First-principles data

W$_{6}$Fe$_{7}$ mu phase was studied in PBEsol+DMFT, where its electronic heat capacity coefficient γ equals 89.89 mJ/(mol K²). Within PBEsol+DMFT, Sr$_{2}$CoPt$_{3}$Si$_{4}$ (P$\bar{4}$m2, no. 115) is found to have an electronic heat capacity coefficient γ of 22.42 mJ/(mol K²). WIrCoCu (F$\bar{4}$3m, no. 216) was studied in PBEsol+DMFT, where its electronic heat capacity coefficient γ equals 20.584 mJ/(mol K²). Ti2WS4Se2 (Cm) was studied in PBEsol+DMFT, where its electronic heat capacity coefficient γ equals 11.304 mJ/(mol K²). Ta$_{5}$Ni (Cmmm, no. 65) was studied in PBEsol+DMFT, where its electronic heat capacity coefficient γ equals 14.262 mJ/(mol K²). NbVMn$_{2}$ (Cmmm, no. 65) was studied in PBEsol+DMFT, where its electronic heat capacity coefficient γ equals 4.284 mJ/(mol K²). Nb2MoRu (Fm-3m) was studied in PBEsol+DMFT, where its electronic heat capacity coefficient γ equals 5.636 mJ/(mol K²). CoNiCu (I4mm, no. 107) was studied in PBEsol+DMFT, where its electronic heat capacity coefficient γ equals 56.58 mJ/(mol K²). RhIn$_{2}$ (P4/mmm, no. 123) was studied in PBEsol+DMFT, where its electronic heat capacity coefficient γ equals 3.624 mJ/(mol K²). Within PBEsol+DMFT, iron monosilicide (FeSi) (P2$_{1}$/c, no. 14) is found to have an electronic heat capacity coefficient γ of 9.550 mJ/(mol K²). In the lab, FeSi (cubic, P213) shows a Sommerfeld coefficient of 5.1 mJ/(mol K²) (linear term below 0.1 K, from defect-induced carriers). Within PBEsol+DMFT, palladium(0001) (Pd) (R$\bar{3}$m, no. 166) (4.5 Å film) is found to have an electronic heat capacity coefficient γ of 7.593 mJ/(mol K²). Within PBEsol+DMFT, Co$_{2}$Ni(110) (I4/mmm, no. 139) (3.4 Å film) is found to have an electronic heat capacity coefficient γ of 127.92 mJ/(mol K²). The (110) surface of ScCoPdAl (F-43m) (4.3 Å film) was studied in PBEsol+DMFT, where its electronic heat capacity coefficient γ equals 7.928 mJ/(mol K²). VCrW6 (Pmmm) (1 + 1 superlattice) was studied in PBEsol+DMFT, where its electronic heat capacity coefficient γ equals 9.864 mJ/(mol K²). PtMo$_{2}$Se$_{2}$Te$_{4}$ (P$\bar{6}$m2, no. 187) was studied in PBEsol+DMFT, where its electronic heat capacity coefficient γ equals 8.784 mJ/(mol K²). ZrMoZn$_{4}$ (F$\bar{4}$3m, no. 216) was studied in PBEsol+DMFT, where its electronic heat capacity coefficient γ equals 5.880 mJ/(mol K²). Within PBEsol+DMFT, V$_{3}$Mn$_{2}$ReCo$_{3}$Pt$_{3}$ (P$\bar{1}$, no. 2) (-1.5% biaxial strain in the (100) plane) is found to have an electronic heat capacity coefficient γ of 88.96 mJ/(mol K²). Within PBEsol+DMFT, Ru2PtGa3 (P4/mmm) is found to have an electronic heat capacity coefficient γ of 5.826 mJ/(mol K²). TaCo$_{2}$P$_{2}$ (P$\bar{3}$m1, no. 164) was studied in PBEsol+DMFT, where its electronic heat capacity coefficient γ equals 7.305 mJ/(mol K²). CsCo$_{2}$S$_{2}$ (I4/mmm, no. 139) was studied in PBEsol+DMFT, where its electronic heat capacity coefficient γ equals 53.65 mJ/(mol K²). Within PBEsol+DMFT, nickel(10$\bar{1}$1) (Ni) (R$\bar{3}$m, no. 166) (10.5 Å film) is found to have an electronic heat capacity coefficient γ of 27.39 mJ/(mol K²). Within PBEsol+DMFT, RuIr$_{3}$O$_{8}$ (R$\bar{3}$, no. 148) is found to have an electronic heat capacity coefficient γ of 33.05 mJ/(mol K²). Within PBEsol+DMFT, Fe$_{4}$CoGa$_{5}$ (P4/mmm, no. 123) is found to have an electronic heat capacity coefficient γ of 56.71 mJ/(mol K²). Co$_{4}$Zn (I4/m, no. 87) (at 12 GPa) was studied in PBEsol+DMFT, where its electronic heat capacity coefficient γ equals 49.545 mJ/(mol K²). Within PBEsol+DMFT, NbTa$_{2}$C$_{3}$ (C2/m, no. 12) is found to have an electronic heat capacity coefficient γ of 4.410 mJ/(mol K²). Within PBEsol+DMFT, Fe$_{2}$InN (P6$_{3}$/mmc, no. 194) is found to have an electronic heat capacity coefficient γ of 17.136 mJ/(mol K²). Within PBEsol+DMFT, CoPt$_{2}$Ni (C2/m, no. 12) is found to have an electronic heat capacity coefficient γ of 77.72 mJ/(mol K²). Within PBEsol+DMFT, FeCuSi (Cmcm, no. 63) (at 16 GPa) is found to have an electronic heat capacity coefficient γ of 10.233 mJ/(mol K²). ZrCoNi$_{2}$Al$_{4}$ (P4/mmm, no. 123) (on the lattice of TiCoNi2Al4) was studied in PBEsol+DMFT, where its electronic heat capacity coefficient γ equals 11.472 mJ/(mol K²). Within PBEsol+DMFT, Heusler NbCo2Al (Fm-3m) is found to have an electronic heat capacity coefficient γ of 25.900 mJ/(mol K²). Within PBEsol+DMFT, NbIr$_{2}$ (I4$_{1}$/amd, no. 141) is found to have an electronic heat capacity coefficient γ of 8.400 mJ/(mol K²). WMo$_{2}$C$_{3}$ (Amm2, no. 38) was studied in PBEsol+DMFT, where its electronic heat capacity coefficient γ equals 2.898 mJ/(mol K²).